Simulation summary

[vdW-DF3-opt2] PdRe2O8 in C2/c: total spin moment per formula unit = 0.00 μB
[PBE] quaternary Heusler MnFeCoGe: total spin moment per formula unit = 4.01 μB
[r2SCAN] K2CuF4 in C2/m (remark: another spin order may be lower): total spin moment per formula unit = 1.00 μB
[r2SCAN] Li4Al2Si in R-3m: total spin moment per formula unit = 0.00 μB
[r2SCAN] FeCoAs4 in P2/m: total spin moment per formula unit = 0.02 μB
[BEEF-vdW] UN in Fm-3m: total spin moment per formula unit = 1.75 μB
[r2SCAN+rVV10] Na2Li2Ru7Ga2Al6 in P4/nmm: total spin moment per formula unit = 0.00 μB
[r2SCAN] SrCO3 in P63/mmc: total spin moment per formula unit = 0.00 μB
[r2SCAN] SrMnZnP in P4/nmm (remark: other calculations of this phase find no net moment): total spin moment per formula unit = 2.05 μB
[r2SCAN+D3(BJ)] Ca2VO3 in P-3m1 (remark: not the ground state): total spin moment per formula unit = 3.0 μB
[r2SCAN] BaAl2Ge2 in Pnma: total spin moment per formula unit = 0.00 μB
[mBJ] KCrSSe in R3m: total spin moment per formula unit = 3.0 μB
[r2SCAN+rVV10] ZrSn(BO3)2 in R-3: total spin moment per formula unit = 0.00 μB
[r2SCAN] VPd5S in P4/mmm: total spin moment per formula unit = 0.00 μB
[LDA] Pd16B3 in C2/c: total spin moment per formula unit = 0.00 μB
[r2SCAN+rVV10] LiPN2 in I-42d: total spin moment per formula unit = 0.00 μB
[r2SCAN+rVV10] Cs2PbFe(CN)6 in Fm-3m: total spin moment per formula unit = 0.00 μB
[r2SCAN] HfTaMn2 in P4/mmm: total spin moment per formula unit = 0.58 μB
[vdW-DF-cx] VSSe in P3m1: total spin moment per formula unit = 0.75 μB
[r2SCAN+U] FeSc(BO3)2 in R-3: total spin moment per formula unit = 0.00 μB
[r2SCAN] AlSiS in R-3m: total spin moment per formula unit = 0.00 μB
[PBEsol+U] Ag2AuCoO4 in Pm: total spin moment per formula unit = 0.00 μB
[r2SCAN] Th3P4-type Ce3S4: total spin moment per formula unit = 3.99 μB
[r2SCAN+U+rVV10] Ni(OH)2 in P-3m1: total spin moment per formula unit = 0.00 μB
[r2SCAN] Li16Cu5Al11 in F-43m: total spin moment per formula unit = 0.00 μB
[PBEsol] Co6Ga4Sn3Ge in C2 (remark: doubtful: it relaxed to a cell whose proportions differ from the given one's by over 8%; another spin order may be lower): total spin moment per formula unit = 1.52 μB
[HSEsol] Mg2Mn2S3Te in Pm: total spin moment per formula unit = 0.00 μB
[HSE06] Cr2GeC MAX phase (remark: in its own antiferromagnetic order): total spin moment per formula unit = 0.00 μB
[r2SCAN] orthorhombic NbO(PO4) in Pnma: total spin moment per formula unit = 0.00 μB
[r2SCAN] HfMn6Ge6 in Immm: total spin moment per formula unit = 13.5 μB
[r2SCAN+rVV10] Ga2SeS in R3m: total spin moment per formula unit = 0.00 μB
[r2SCAN+rVV10] K3TeCl in Pnma: total spin moment per formula unit = 0.00 μB